Simulation summary

Compound & Space group & Functional & Unit cell volume (Z = 2) [Å³] \\
\hline
Al₃As₂Sb & P6₃mc & DFT-r2SCAN & 299.8 \\